At the r²SCAN level, Co2Sc2Si2C (space group C2/m) shows a mean Bader atomic volume of scandium of 10.5 Å^3, a mean Bader atomic volume of cobalt of 13.2 Å^3, a mean Bader atomic volume of silicon of 17.3 Å^3 and a mean Bader atomic volume of carbon of 12.2 Å^3. At the r²SCAN level, NiB4 (space group Cm) shows a ρλ product along the least favorable axis of 36.1 ×10⁻¹⁶ Ω m². According to r²SCAN, the Si_Sc-N_O complex in cubic Sc2O3 (space group Ia-3) has an E_rel (lowest found at r = 4.65 Å, q = 0, zero at the nearest pair) of 0.56 eV and an E_rel (lowest found at r = 4.8 Å, q = 0, zero at the nearest pair) of 0.70 eV. According to r2SCAN+rVV10, CdGaCl5 (space group C2/c) has a m* of holes at 14° from the c-axis of 3.0 m_e, an effective hole mass along a direction tilted 14° from the normal to the b–c plane of 5.0 m_e and a hole effective mass along the b axis of 9.4 m_e. According to r²SCAN, AuNi3Hf2 (space group P4mm) has an ε_2^inter(0.5 eV) of 35, an ε_2^inter(0.75 eV) of 25, an ε_2^inter(1 eV) of 15, an ε_2^inter(1.25 eV) of 12, an ε_2^inter(1.5 eV) of 10 and an ε_2^inter(2 eV) of 12. According to PET-MAD-S 1.6 (machine-learned potential), beta-TeO3 (-1.6% biaxial strain parallel to (10-10)) has a total energy per atom referenced to zero strain of 5.492 meV per atom and a mean in-plane stress σ_∥ (positive = tensile) of -4.819 GPa. At the HSE06 level, covellite CuS (space group P63/mmc) shows a ΔE_f of -0.26 eV/atom. In experiments on it, the formation enthalpy is -53.1 kJ/mol, or -0.275 eV/atom (covellite, 298.15 K). According to DD-r2SCANH, N2O (space group Pnma) ([001]–[100] shear strain: +1.12%) has a computed band gap of 10.87 eV. At the r2SCAN+rVV10 level, FrAgCu2Cl4 (space group I222) shows a silver 4d occupation number per atom of 9.9, an occupied Ag 4d band centre relative to the VBM of -2.61 eV, a copper 3d occupation number per atom of 9.7, an occupied Cu 3d band centre relative to the VBM of -1.14 eV, a chlorine 3p occupation number per atom of 5.6 and an occupied Cl 3p band centre relative to the VBM of -3.68 eV. According to MACE-MPA-0 (machine-learned potential), ordered Sn0.625Si0.375 (space group Pm) has a cell volume per atom of 29.1 Å³/atom. According to r2SCAN+rVV10, C16H16N4O (space group P-1) has an energy above the convex hull of 238 meV per atom, a cohesive energy of 4.96 eV/atom and a volumetric mass density of 1.44 g cm⁻³. According to r²SCAN, In3Se2S2 (space group R-3m) has a G of 8 GPa and an E of 21 GPa. According to r²SCAN, Ca3Si2P4 (space group P21/c) has an ω_max of 517 1/cm, a phonon band center of 248 1/cm, a θ_D (from mean phonon frequency) of 476 K, a maximum phonon gap of 46 1/cm, a vibrational zero-point energy of 46.2 meV per atom and a specific heat c_v at 298 K of 0.653 J g⁻¹ K⁻¹. According to r²SCAN, Pd8MgLa3 (space group R3m) has a ΔE_f of -0.77 eV/atom. At the r2SCAN + spin-orbit coupling level, YLa5N6 (space group C2/m) (remark: The undoped crystal's own electrons and holes change the coefficient by 10 μV/K or more up to 10¹⁸ per cm³ at 300 K, up to 10²⁰ at 600 K and up to 10²⁰ at 900 K, and the second set's often at heavier doping and lower temperature too. Those values, of which some even have their sign reversed, hang on the gap, and on giving electrons and holes the same relaxation time. r2SCAN usually makes a gap too narrow. HSE06 gives these bands a gap of 0.74 eV) shows a σ_3/τ (undoped, 300 K) of 0.028 ×10¹⁸ per Ω m s, a σ_3/τ (undoped, 600 K) of 0.90 ×10¹⁸ per Ω m s and a σ_3/τ (undoped, 900 K) of 3.8 ×10¹⁸ per Ω m s. At the PBEsol+DMFT at 600 K with a fixed double counting, paramagnetic level, 1T-VS2 shows a paramagnetic DMFT band gap of 0.0 eV, a mass enhancement m*/m from DFT+DMFT of 1.50, a DMFT electronic specific heat coefficient per formula unit of 10.5 mJ/(mol K²), a largest DMFT instantaneous local moment m_inst along the spin quantisation axis of 1.85 Bohr magnetons and a maximum single-axis long-lived local moment of the paramagnetic phase from DMFT of 0.50 Bohr magnetons.